First-principles data

* CsHgBr₂ (space group No. 121): r2SCAN+rVV10 electron effective mass mn* (density of states) 0.36 mₑ, conduction-band effective DOS at 300 K 5.3e+18 cm^-3, E_CB2 − E_CB1 2.87 eV, hole effective mass 0.37 mₑ, valence-band density-of-states effective mass 0.40 mₑ, effective density of states in the valence band at 300 K 6.5e+18 cm^-3
* RbPb2PuBr8 (space group P2/m): r2SCAN+rVV10 electron effective mass mn* (density of states) 7.6 mₑ, conduction-band effective DOS at 300 K 5.2e+20 cm^-3, separation between the lowest conduction band and the next one of the same spin 0.00 eV, spin splitting between the conduction band edges 1.22 eV, valence-band density-of-states effective mass 13 mₑ, effective density of states in the valence band at 300 K 1.1e+21 cm^-3
* ZnCoPu₂O₈ (space group No. 65): r2SCAN+U electron effective mass mn* (density of states) 7.4 mₑ, conduction-band effective DOS at 300 K 5e+20 cm^-3, separation between the lowest conduction band and the next one of the same spin 0.03 eV, hole effective mass 4.1 mₑ, valence-band density-of-states effective mass 7.5 mₑ, effective density of states in the valence band at 300 K 5.1e+20 cm^-3
* Cs₂HgAlBr₅ (space group No. 107): r2SCAN+rVV10 electron effective mass mn* (density of states) 1.2 mₑ, conduction-band effective DOS at 300 K 3.1e+19 cm^-3, E_CB2 − E_CB1 1.25 eV, hole effective mass 1.7 mₑ, valence-band density-of-states effective mass 6.2 mₑ, effective density of states in the valence band at 300 K 3.8e+20 cm^-3
* Na₂Cu(OH)₄ (space group No. 33): r²SCAN electron effective mass mn* (density of states) 9.6 mₑ, conduction-band effective DOS at 300 K 7.4e+20 cm^-3, separation between the lowest conduction band and the next one of the same spin 0.00 eV, spin splitting between the conduction band edges 1.12 eV, hole effective mass 4.2 mₑ, valence-band density-of-states effective mass 2.9 mₑ
* C₂₈H₂₀Cl₆FeN₄ (space group No. 2): r2SCAN+rVV10 electron effective mass mn* (density of states) 8.4 mₑ, conduction-band effective DOS at 300 K 6.1e+20 cm^-3, E_CB2 − E_CB1 0.09 eV, valence-band density-of-states effective mass 20 mₑ, effective density of states in the valence band at 300 K 2.3e+21 cm^-3, energy separation between the two highest valence bands 0.01 eV
* RbKCo₂Cl₈ (space group No. 2): r2SCAN+U+rVV10 electron effective mass mn* (density of states) 12 mₑ, conduction-band effective DOS at 300 K 1.1e+21 cm^-3, separation between the lowest conduction band and the next one of the same spin 0.01 eV, hole effective mass 6.9 mₑ, valence-band density-of-states effective mass 8.0 mₑ, effective density of states in the valence band at 300 K 5.7e+20 cm^-3
* C₁₇H₁₃N₃O₂S (space group No. 2): r2SCAN+rVV10 electron effective mass mn* (density of states) 5.1 mₑ, conduction-band effective DOS at 300 K 2.9e+20 cm^-3, E_CB2 − E_CB1 0.03 eV, hole effective mass 11 mₑ, valence-band density-of-states effective mass 9.7 mₑ, effective density of states in the valence band at 300 K 7.6e+20 cm^-3